Formula; Method; Remark; Result
WSe₂ grown in a hydrogen ambient (10^−1.5 bar, 1000 °C, anion share 0.5) with Nb at a doping level of 10^20.5 cm⁻³ and given a post-growth anneal at 800 °C; VASP (PBEsol with hybrid band edges); -; "log10 of the hole concentration in cm⁻³ 20.50; acceptor ionization energy EA 0.139 eV; base-10 logarithm of the equilibrium solubility in cm⁻³ 20.80; solute supersaturation Δμ -0.172 eV"
SnS with 10^19.83 sodium dopant atoms per cubic centimetre, synthesized at 700 °C with the anion share set to 1; HSE (33% exact exchange) defect energies in mass action; -; "log10 of the hole concentration in cm⁻³ 19.94; log10 of the number of compensating elementary charges per cm³ 16.36; base-10 logarithm of the equilibrium solubility in cm⁻³ 20.22; solute supersaturation Δμ -0.151 eV"
GaP, doped with 10^19 cm⁻³ Zn, grown at 900 °C with anion share 0.6 and 10^−1 bar of hydrogen, annealed at 475 °C; HSE (33% exact exchange) defect energies in mass action; -; "log10 of the hole concentration in cm⁻³ 18.99; base-10 logarithm of the equilibrium solubility in cm⁻³ 19.40; solute supersaturation Δμ -0.156 eV"
aluminum-doped 4H-SiC with a doping concentration of 10^17 cm⁻³, annealed at 1200 °C after growth at 2000 °C, an anion share of 0.5 and a hydrogen pressure of 10^−1 bar; VASP (PBEsol); hydrogen from H2 or its compound with the anion, whichever gives it the lower chemical potential; "log10 of the hole concentration in cm⁻³ 16.73; log10 of the number of compensating elementary charges per cm³ 14.73; base-10 logarithm of the equilibrium solubility in cm⁻³ 20.45; solute supersaturation Δμ -2.01 eV"
ZnTe with 10^19.5 lithium dopant atoms per cubic centimetre, synthesized at 1000 °C with the anion share set to 0.85; HSE (33% exact exchange) defect energies in mass action; -; log10 of the hole concentration in cm⁻³ 19.22
GaSe, doped with 10^18 cm⁻³ Cd, grown at 900 °C with anion share 1 and 10^0 bar of hydrogen; VASP (PBEsol); -; "log10 of the hole concentration in cm⁻³ 17.79; log10 of the number of compensating elementary charges per cm³ 16.94; solute supersaturation Δμ -0.110 eV"
4H-SiC with aluminum doping of 10^18.4 cm⁻³ for a growth temperature of 1700 °C and an anion share of 1; VASP (PBEsol with hybrid band edges); -; "log10 of the hole concentration in cm⁻³ 16.17; acceptor ionization energy EA 0.354 eV; log10 of the number of compensating elementary charges per cm³ 14.01; solute supersaturation Δμ -0.869 eV"
350 °C-annealed GaSb with an AlSb content of 40% and zinc doping of 10^19.35 cm⁻³ (growth conditions: 695 °C, anion share 0, 10^−4 bar hydrogen); our DFT code (r2SCAN); -; "log10 of the hole concentration in cm⁻³ 19.35; base-10 logarithm of the equilibrium solubility in cm⁻³ 20.20; solute supersaturation Δμ -0.375 eV"
gallium-doped silicon grown at 850 °C with a dopant concentration of 10^17.2 cm⁻³; HSE (25% exact exchange in Si, 33% in Ge) defect energies with mass action; -; log10 of the hole concentration in cm⁻³ 17.15
SnSe with 10^19.48 sodium dopant atoms per cubic centimetre, synthesized at 300 °C with the anion share set to 1; VASP (PBEsol); -; "log10 of the hole concentration in cm⁻³ 19.66; acceptor ionization energy EA 0.00147 eV; base-10 logarithm of the equilibrium solubility in cm⁻³ 20.32; solute supersaturation Δμ -0.228 eV"
ZnTe with 10^17 arsenic dopant atoms per cubic centimetre, synthesized at 1000 °C with the anion share set to 0.2; our DFT code (r2SCAN); -; "log10 of the hole concentration in cm⁻³ 18.08; acceptor ionization energy EA 0.0447 eV; base-10 logarithm of the equilibrium solubility in cm⁻³ 20.50; solute supersaturation Δμ -1.51 eV"
Cu₂O grown in a hydrogen ambient (10^−2 bar, 950 °C, anion share 1) with Mg at a doping level of 10^15 cm⁻³ and given a post-growth anneal at 775 °C; VASP (PBEsol); hydrogen from H2 or its compound with the anion, whichever gives it the lower chemical potential; log10 of the hole concentration in cm⁻³ 20.69
(Cd, O)-codoped GaAs (10^16.1 and 10^17.2 cm⁻³, respectively) grown at 875 °C and an anion share of 0.5; VASP (PBEsol); -; "log10 of the hole concentration in cm⁻³ 16.34; solute supersaturation Δμ 0.821 eV"
MoTe₂ with 10^16.48 zirconium dopant atoms per cubic centimetre, synthesized at 800 °C with the anion share set to 0.35; VASP (PBEsol); -; "log10 of the hole concentration in cm⁻³ 16.48; acceptor ionization energy EA 0.103 eV; base-10 logarithm of the equilibrium solubility in cm⁻³ 19.18; solute supersaturation Δμ -0.618 eV"
GaAs with 10^19.2 zinc dopant atoms per cubic centimetre, synthesized at 800 °C with the anion share set to 0.94; VASP (PBEsol with hybrid band edges); -; "log10 of the hole concentration in cm⁻³ 19.17; base-10 logarithm of the equilibrium solubility in cm⁻³ 20.03; solute supersaturation Δμ -0.357 eV"
GaAs with 10^19.5 beryllium dopant atoms per cubic centimetre, synthesized at 550 °C with the anion share set to 0.7; our DFT code (r2SCAN); -; "log10 of the hole concentration in cm⁻³ 19.50; log10 of the number of compensating elementary charges per cm³ 12.78; solute supersaturation Δμ -0.282 eV"
B-doped diamond (C) with a dopant concentration of 10^17.65 cm⁻³, annealed at 575 °C after growth at 1700 °C and a hydrogen pressure of 10^−3 bar; VASP (PBEsol with hybrid band edges); hydrogen from H2 or its compound with the anion, whichever gives it the lower chemical potential; "log10 of the hole concentration in cm⁻³ 15.39; base-10 logarithm of the equilibrium solubility in cm⁻³ 19.76; solute supersaturation Δμ -1.51 eV"
AlSb with 10^19.3 germanium dopant atoms per cubic centimetre, synthesized at 900 °C with the anion share set to 0; VASP (PBEsol with hybrid band edges); -; "log10 of the hole concentration in cm⁻³ 19.18; base-10 logarithm of the equilibrium solubility in cm⁻³ 20.16; solute supersaturation Δμ -0.241 eV"
CdTe with 10^17.75 phosphorus dopant atoms per cubic centimetre, synthesized at 1000 °C with the anion share set to 0.2; VASP (PBEsol with hybrid band edges); -; "log10 of the hole concentration in cm⁻³ 17.45; acceptor ionization energy EA 0.0498 eV; log10 of the number of compensating elementary charges per cm³ 17.29; solute supersaturation Δμ -0.555 eV"
Nb-doped (10^18 cm⁻³) MoSe₂ alloyed with 40% WSe₂ and grown at 900 °C with an anion share of 0.65; VASP (PBEsol with hybrid band edges); -; "log10 of the hole concentration in cm⁻³ 17.35; acceptor ionization energy EA 0.144 eV; base-10 logarithm of the equilibrium solubility in cm⁻³ 20.61; solute supersaturation Δμ -1.19 eV"